formula	symmetry	functional	remark	result
Ba2MgSb2	Cmc21	hybrid DFT (HSE06)	-	theoretical minimum vertical gap between the valence and conduction bands 1.47 eV; theoretical band gap including spin-orbit coupling 1.04 eV; theoretical smallest same-k valence-to-conduction gap with SOC 1.29 eV
Tl4CeS4	C2/m	hybrid DFT (HSE06)	-	theoretical minimum vertical gap between the valence and conduction bands 1.72 eV; theoretical band gap including spin-orbit coupling 1.32 eV; theoretical smallest same-k valence-to-conduction gap with SOC 1.54 eV
Ba2CaCoFe2F14	C2/c	hybrid DFT (HSE06)	-	theoretical minimum vertical gap between the valence and conduction bands 4.21 eV
Rb2USb3O12	R-3m	hybrid DFT (HSE06)	-	theoretical minimum vertical gap between the valence and conduction bands 0.20 eV
C4H12F6N10Si	P-1	hybrid DFT (HSE06)	-	theoretical minimum vertical gap between the valence and conduction bands 5.46 eV; theoretical band gap including spin-orbit coupling 5.45 eV
KLi4AlO4	P21/c	hybrid DFT (HSE06)	-	theoretical minimum vertical gap between the valence and conduction bands 5.86 eV; theoretical band gap including spin-orbit coupling 5.86 eV
Sc2TeS2	P-3m1	HSE06+D3	-	theoretical minimum vertical gap between the valence and conduction bands 2.01 eV; theoretical band gap including spin-orbit coupling 1.51 eV; volumetric mass density 4.31 g cm⁻³; E_compound − E_competing phases 96 meV per atom
Rb2NaBiSe4	I-42m	hybrid DFT (HSE06)	-	theoretical minimum vertical gap between the valence and conduction bands 1.42 eV
FrNaCdS2	I-4m2	hybrid DFT (HSE06)	-	theoretical minimum vertical gap between the valence and conduction bands 2.57 eV; theoretical band gap including spin-orbit coupling 2.53 eV; theoretical smallest same-k valence-to-conduction gap with SOC 2.53 eV
ScTi3O6	C2	r²SCAN+U	-	theoretical minimum vertical gap between the valence and conduction bands 1.22 eV
TiS2I2	C2/m	hybrid DFT (HSE06)	-	theoretical minimum vertical gap between the valence and conduction bands 1.71 eV; theoretical band gap including spin-orbit coupling 1.30 eV; theoretical smallest same-k valence-to-conduction gap with SOC 1.42 eV
PtO2(NO2)(NO3)	P312	r²SCAN+rVV10	-	theoretical minimum vertical gap between the valence and conduction bands 1.14 eV
Cm2Br5	P21/m	hybrid DFT (HSE06)	-	theoretical minimum vertical gap between the valence and conduction bands 1.25 eV
SrAl4S7	Pmn21	DFT (r2SCAN)	-	theoretical minimum vertical gap between the valence and conduction bands 3.87 eV
CsScO2	R-3m	DFT (r2SCAN)	-	theoretical minimum vertical gap between the valence and conduction bands 3.15 eV
TlSbTe2	R-3m	DFT (r2SCAN)	-	theoretical minimum vertical gap between the valence and conduction bands 0.32 eV
K2TlMoF6	P21/c	hybrid DFT (HSE06)	-	theoretical minimum vertical gap between the valence and conduction bands 3.81 eV
Sr2ErBiO6	P21/c	hybrid DFT (HSE06)	4f levels left out	theoretical minimum vertical gap between the valence and conduction bands 4.02 eV; theoretical band gap including spin-orbit coupling 3.80 eV; theoretical smallest same-k valence-to-conduction gap with SOC 4.04 eV
AgCuScCl6	C2/c	r²SCAN+U	-	theoretical minimum vertical gap between the valence and conduction bands 0.84 eV
CsNa2TeCl	Cmcm	hybrid DFT (HSE06)	-	theoretical minimum vertical gap between the valence and conduction bands 3.20 eV; theoretical band gap including spin-orbit coupling 2.98 eV; theoretical smallest same-k valence-to-conduction gap with SOC 2.98 eV
Tl3(HSeO4)(SeO4)	Cm	DFT (r2SCAN)	-	theoretical minimum vertical gap between the valence and conduction bands 4.05 eV; theoretical band gap including spin-orbit coupling 3.85 eV
YWN3	P21/m	hybrid DFT (HSE06)	-	theoretical minimum vertical gap between the valence and conduction bands 2.40 eV; theoretical band gap including spin-orbit coupling 2.41 eV; theoretical smallest same-k valence-to-conduction gap with SOC 2.41 eV
sulvanite Cu3VS4	P-43m	HSEsol	-	theoretical minimum vertical gap between the valence and conduction bands 2.41 eV
LaCuTeS	P21/c	hybrid DFT (HSE06)	-	theoretical minimum vertical gap between the valence and conduction bands 1.05 eV; theoretical band gap including spin-orbit coupling 0.84 eV